Simulation summary

compound	symmetry	case	theory	remark	result
trigonal dicesium cerium hexachloride	No. 164	valence-band holes	HSE06 + SOC	-	thermopower at 600 K for a doping level of 1e+18 cm⁻³ 812 μV K⁻¹; thermopower at 600 K for a doping level of 1e+19 cm⁻³ 613 μV K⁻¹; thermopower at 600 K for a doping level of 1e+20 cm⁻³ 415 μV K⁻¹; thermopower at 600 K for a doping level of 1e+21 cm⁻³ 221 μV K⁻¹
chalcopyrite lithium gallium ditelluride	-	-	r²SCAN+rVV10	-	heat capacity per unit mass at constant volume and 298 K 0.279 J/(g K)
Hf6NiGa2	P-62m	-1.5% uniaxial strain along [0001], other dimensions held	SOGGA	doubtful	strain energy Es 2.949 meV per atom
Ta6MnFe5	Immm	-	DFT (r2SCAN)	-	formation energy -0.05 eV/atom
amorphous Ta82Nb18 oxide	-	-	r²SCAN+rVV10	a learned potential made the glass	dens. 6.810 g cm⁻³; modulus of elasticity 94.833 GPa; mean cation coordination number 5.619; bond length (mean) 1.956 Å; formation energy E_f -2.989 eV/atom
(010) orthorhombic Au2Cd surface	No. 63	-	RPBE	-	RPBE adsorption energy of O 1.98 eV; RPBE-calculated adsorption energy E_ads for OOH 4.12 eV; energy of adsorption of O minus that of OOH using the Hammer–Hansen–Nørskov revised PBE (RPBE) functional -2.14 eV
monoclinic La2CuGe	No. 11	-	DFT (r2SCAN)	-	number of 4s electrons per germanium atom in filled states 1.4; normalized first moment of the occupied Ge 4s projected density of states about EF -8.28 eV; number of 4p electrons per germanium atom in filled states 3.1; normalized first moment of the occupied Ge 4p projected density of states about EF -1.97 eV
ZnIn2GeO6	R3	-	DFT (r2SCAN)	-	single-crystal elastic constant C11 305 GPa; single-crystal elastic constant C12 149 GPa; single-crystal elastic constant C13 78.1 GPa; single-crystal elastic constant C33 204 GPa; single-crystal elastic constant C44 51.6 GPa; single-crystal elastic constant C14 20.5 GPa
monoclinic Ba2WF8	No. 12	-	hybrid DFT (HSE06)	-	size of the largest magnetic moment inside any tungsten atomic sphere 0.91 Bohr magnetons
monoclinic CuPdSe	No. 12	-	DFT (r2SCAN)	-	CIELAB lightness L* 74; a* -1; CIE b* 7; chroma C* 7
tetragonal Ga2BiSb	No. 115	-	r²SCAN+rVV10	-	N(EF) with SOC 0.03 per eV per atom
monoclinic YWN3	No. 11	-	DFT (r2SCAN)	-	phonon contribution to the Helmholtz free energy (T = 50 K) 73 meV per atom; phonon contribution to the Helmholtz free energy (T = 100 K) 71 meV per atom; phonon contribution to the Helmholtz free energy (T = 200 K) 61 meV per atom; phonon contribution to the Helmholtz free energy (T = 298 K) 45 meV per atom; phonon contribution to the Helmholtz free energy (T = 600 K) -41 meV per atom; phonon contribution to the Helmholtz free energy (T = 1000 K) -209 meV per atom
(001) orthorhombic nickel trialuminide surface	No. 62	d_slab = 4.8 Å	MEAM (force field)	-	surface energy 0.83 J/m2
triclinic Sc4Ti3O12	No. 1	-	DFT (r2SCAN)	signs depend on the cell's orientation	d31 coefficient 0.9 pC/N; d32 coefficient -1.1 pC/N; d33 coefficient 2.5 pC/N; d34 coefficient -1.8 pC/N; d35 coefficient -1.6 pC/N; d36 coefficient 1.9 pC/N
(110) tetragonal Hg2SnSe4 surface	No. 82	outermost layer half a plane of Se, subsurface Hg, from the bulk band edges	r²SCAN+rVV10	-	E_vac − E_VBM 5.72 eV
LaPd3Si	Imma	-	DFT (r2SCAN)	-	Drude plasma frequency 3.16 eV; Fermi velocity vF (rms) 3.95 ×10⁵ m/s; figure of merit ρ0λ 20.7 ×10⁻¹⁶ Ω m²; minimum plasma frequency 2.72 eV; largest intraband plasma frequency 3.44 eV; ρ × λ (best axis) 18.5 ×10⁻¹⁶ Ω m²
orthorhombic ZrRh6In5	No. 65	-	DFT (r2SCAN)	-	Drude plasma frequency 3.66 eV; Fermi velocity vF (rms) 5.39 ×10⁵ m/s; figure of merit ρ0λ 20.6 ×10⁻¹⁶ Ω m²; minimum plasma frequency 2.89 eV; largest intraband plasma frequency 4.75 eV; ρ × λ (best axis) 11.9 ×10⁻¹⁶ Ω m²
trigonal KLiNpCl6	No. 163	-	r²SCAN+rVV10 shifted to the HSE06 gap	-	refractive index extrapolated to infinite wavelength 1.68; high-frequency dielectric constant 2.83; RI at 589 nm 1.71; long-wavelength Δn 0.018; birefringence (λ = 589 nm) 0.021; Abbe number (νd) 36
Sr3Sc2Bi4	C2/m	-	r²SCAN+rVV10	-	single-crystal elastic constant C11 45.9 GPa; single-crystal elastic constant C12 24.9 GPa; single-crystal elastic constant C13 13.8 GPa; single-crystal elastic constant C22 58.1 GPa; single-crystal elastic constant C23 17.8 GPa; single-crystal elastic constant C33 43.3 GPa
(001) tetragonal BaSm2PtO5 surface	No. 127	outermost layer half a plane of O, subsurface BaPt, from the bulk band edges	hybrid DFT (HSE06)	4f levels left out	surface electron affinity χ 1.48 eV
rhombohedral Na8CeO6	No. 148	-	r²SCAN shifted to the HSE06 gap	-	direct-transition absorption onset at α = 1 × 10⁴ cm⁻¹ 4.62 eV; calculated offset of the absorption onset above the band gap 0.28 eV; direct-transition absorption onset at α = 10 × 10⁴ cm⁻¹ 4.69 eV; direct contribution to the absorption coefficient at 589 nm 0.00 per μm; ideal solar cell efficiency for a 0.5 μm thick absorber with direct absorption only 0.0 %
hexagonal NdNi4B	No. 191	-	DFT (r2SCAN)	metallic, and in good metals electrons carry most of the heat	K/G 2.11; longitudinal wave velocity 5.60 km s⁻¹; transverse sound velocity 3.02 km s⁻¹; vm 3.37 km s⁻¹; ΘD 431 K; theoretical minimum κL 1.2 W m-1 K-1
V2Te3	P21/m	-	DFT (r2SCAN)	-	magnetic moment 0.00 Bohr magnetons per atom
(100) monoclinic Ba3Ti3O8 surface	No. 12	-	DFT (r2SCAN)	-	surface energy 0.90 J/m2
orthorhombic CaPdF5	No. 71	-	r²SCAN shifted to the HSE06 gap	-	refractive index extrapolated to infinite wavelength 2.02; high-frequency dielectric constant 4.07; RI at 589 nm 2.46; long-wavelength Δn 1.021; birefringence (λ = 589 nm) 1.882; direct-transition absorption onset at α = 1 × 10⁴ cm⁻¹ 2.45 eV
majindeite (Mg2Mo3O8)	-	O-site vacancy (V_O), on the 2a site, fractional coordinates 0, 0, 0.08	r²SCAN with HSE06 band edges	further charges may be stable	no. of unpaired e⁻ (charge +1) 1; no. of unpaired e⁻ (charge 0) 0.00
cubic BaSrBiSbO6	No. 216	-	r²SCAN + SOC	-	valence-band spin splitting 0.00 meV; SOC-induced conduction-band spin splitting 0.00 meV
monoclinic TiSnO3	No. 11	Sn-site vacancy (V_Sn)	r²SCAN+rVV10 with HSE06 band edges	further charges may be stable	(0/−2) charge transition level above the VBM 0.82 eV; (0/−2) charge transition level below the CBM 2.27 eV
rhombohedral TaSn2S6	No. 148	-	rVV10	-	electronic density of states near the Fermi level (within about 0.2 eV) 0.256 states/eV per atom; shear modulus (VRH average) 20.43 GPa; VRH Young's modulus 51.75 GPa; stiffness matrix element C11 116.0 GPa; stiffness matrix element C12 36.76 GPa; stiffness matrix element C13 14.62 GPa
orthorhombic Sc2LiAgTe4	No. 46	-	hybrid DFT (HSE06)	-	volume per atom 26.7 Å³ per atom
monoclinic IrO(Se2O5)(SeO3)	No. 9	-	hybrid DFT (HSE06)	-	calculated electronic band gap 0.98 eV
hexagonal Hf2PdP2	No. 194	-	DFT (r2SCAN)	-	number of 5d electrons per hafnium atom in filled states 3.1; normalized first moment of the occupied Hf 5d projected density of states about EF -3.48 eV; number of 4d electrons per palladium atom in filled states 9.0; normalized first moment of the occupied Pd 4d projected density of states about EF -4.99 eV; number of 3p electrons per phosphorus atom in filled states 3.8; normalized first moment of the occupied P 3p projected density of states about EF -4.83 eV